Within GGA-PBE, 18R-zinc sulfide is found to have a conventional cell volume (hexagonal axes, 36 atoms) of 726.9 Å³.
orthorhombic tridymite (silica) (space group #20) was studied in Tersoff (force field), where its conventional cell volume equals 377.2 Å³ and its number of formula units Z equals 8.
Y3Bi5Se12 (space group #8) was studied in r²SCAN+rVV10, where its conventional cell volume equals 1160 Å³, its number of atoms in the cell equals 40 and its volume per atom equals 28.99 Å³.
Within GGA-PBEsol, TiNb2CN2 (space group #139) is found to have a conventional cell volume of 124.6 Å³, a number of atoms in the cell of 12 and a volume per atom of 10.38 Å³.
Within PET-OMat-S (machine-learned potential), CsLaTi2Se6 (space group #187) is found to have a conventional cell volume (Z = 1) of 253.6 Å³ and a volume per atom of 25.36 Å³.
Within r²SCAN+D4, tetragonal lanthanum dicarbide (space group #139) is found to have a conventional cell volume (Z = 2) of 101.9 Å³ and a volume per atom of 16.98 Å³.
Within r²SCAN+U+rVV10, PbMnZrO5 (space group #55) is found to have a conventional cell volume of 420.5 Å³, a number of formula units Z of 4 and a volume per atom of 13.14 Å³.
Within GGA-PBEsol, Ba3RaTe4 (space group #221) is found to have a conventional cell volume of 342.5 Å³ and a number of formula units Z of 1.
Within GGA-PBE, Ti3W3Al2C4 (space group #164) is found to have a conventional cell volume of 148.9 Å³ and a number of formula units Z of 1.
Within r²SCAN+U, hollandite TiO2 (space group I4/m) is found to have a conventional cell volume of 309.4 Å³ and a number of atoms in the cell of 24.
Within r²SCAN, MgP2 (space group #14) is found to have a conventional cell volume of 553.4 Å³ and a number of atoms in the cell of 24.
Within r²SCAN, Ti2In2N (space group #166) is found to have a conventional cell volume (hexagonal axes, 15 atoms) of 247.2 Å³.
YInSTe (space group #160) was studied in N12-SX, where its conventional cell volume (hexagonal axes, 12 atoms) equals 372.9 Å³.
La2Fe2Al2C (space group #12) was studied in HSE, where its conventional cell volume equals 266.3 Å³ and its number of atoms in the cell equals 14.
In3NP2 (space group #44) was studied in r²SCAN, where its conventional cell volume equals 262.7 Å³ and its number of formula units Z equals 2.
Ca3Pb (space group #221) was studied in r²SCAN, where its conventional cell volume equals 128.1 Å³ and its number of atoms in the cell equals 4.
Within GGA-PBEsol, KYS2 (space group #166) is found to have a conventional cell volume (hexagonal axes) of 300.7 Å³, a number of formula units Z of 3 and a volume per atom of 25.06 Å³.
Sc3Ti3Ru2Al4 (space group I4/mmm) was studied in r²SCAN, where its conventional cell volume equals 401.0 Å³ and its number of atoms in the cell equals 24.
silicon was studied in DFT-LDA, where its conventional cell volume equals 158.0 Å³ and its number of atoms in the cell equals 8.
AsBN2 (space group #160) was studied in DFT-LDA, where its conventional cell volume (hexagonal axes, 12 atoms) equals 142.2 Å³ and its volume per atom equals 11.85 Å³.
Al6ON3 (space group C2/m) was studied in r²SCAN, where its conventional cell volume equals 953.6 Å³ and its number of formula units Z equals 8.
Within EAM (force field), L12 AuCu3 is found to have a conventional cell volume of 52.74 Å³ and a number of formula units Z of 1.
Within r²SCAN, Na2MgZrS4 (space group #10) is found to have a conventional cell volume of 160.2 Å³ and a number of atoms in the cell of 8.
Mg2ZrIn (space group #123) was studied in r²SCAN, where its conventional cell volume equals 85.68 Å³ and its number of atoms in the cell equals 4.